We ran r²SCAN on ZnHgV2O7 (C2) (C2 order with 33% unlike pairs) and found that its strong optical absorption onset E_onset at 10 μm⁻¹ is 2.900 eV, its reflectance at 589 nm is 19.03 %, its refractive index at a wavelength of 589 nm is 2.547, its imaginary refractive index (589 nm) is 0.000, its refractive index at a wavelength of 193 nm is 1.913 and its imaginary refractive index (193 nm) is 1.372.

We ran r²SCAN on GaMo4Te4Se4 (F-43m) and found that its EFG Vzz (Ga) is 0.61 ×10²¹ V/m², its Ga-site field-gradient asymmetry parameter is 0.39, its abs(CQ) for Ga is 2.52 MHz, its highest-frequency Ga NQR line is 1.29 MHz, its EFG Vzz (Mo) is -2.76 ×10²¹ V/m² and its Mo-site field-gradient asymmetry parameter is 0.53.

We ran r²SCAN on As4 Na1 Rh6 (P-6m2) and found that its G is 67 GPa and its elastic modulus (E) is 180 GPa.

When Ce1 Na2 Te4 U1 (P2/m) is calculated with r2SCAN+rVV10, the magnetic moment is 0.00 μ_B/atom.

When Cu2 Te4 W1 (I-42m) is calculated with r2SCAN and r2SCAN+rVV10, the optical permittivity ε_opt is 10.6, the ε0 − ε∞ is 0.45, the RI is 3.25, the birefringence Δn is 0.254, the R (below Eg) is 0.280 and the electronic polarisability is 35.4 Å³ per formula unit.

We ran r2SCAN shifted to the HSE06 gap with spin–orbit coupling on Sr3PbCl8 (I4/mmm) and found that its long-wavelength index of refraction is 1.81, its optical permittivity ε_opt is 3.29, its refractive index at a wavelength of 589 nm is 1.85, its optical anisotropy Δn in the long-wavelength limit is 0.001, its Δn at 589 nm is 0.001 and its Abbe coefficient is 29.

When ordered Mg3In0.75Ga0.25 (P4/mmm) is calculated with r²SCAN, the worst-axis resistivity scaling figure of merit ρ0 × λ is 11.2 ×10⁻¹⁶ Ω m².

We ran r²SCAN on Ba4SrB3N6 (Im-3m) and found that its B-site field-gradient asymmetry parameter is 0.00, its abs(CQ) for B is 3.32 MHz, its highest-frequency B NQR line is 1.66 MHz, its EFG Vzz (N) is -0.50 ×10²¹ V/m², its N-site field-gradient asymmetry parameter is 0.00 and its abs(CQ) for N is 0.245 MHz.

We ran r²SCAN on ordered Hf0.2Zr0.8Fe (P4/mmm) and found that its minimum Hf–Fe interatomic distance is 2.73 Å and its minimum Zr–Fe interatomic distance is 2.75 Å.

We ran r2SCAN shifted to the HSE06 gap on O6 Pa2 V1 (Pnnm) and found that its refractive index na at 589 nm is 2.49, its index of refraction along b at a wavelength of 589 nm is 2.48 and its nc(589 nm) is 3.16.

When ordered Ga0.5Al0.5As0.5P0.5 (R3m) is calculated with r2SCANh, the magnetic moment is 0.00 μ_B/atom.

When Ce6 Pb1 Ru2 (C2/m) is calculated with r²SCAN, the unscreened plasma frequency is 1.36 eV, the root mean square (RMS) electron velocity on the Fermi surface is 1.02 ×10⁵ m/s, the smallest principal plasma frequency is 1.08 eV and the largest principal value of ωp is 1.52 eV.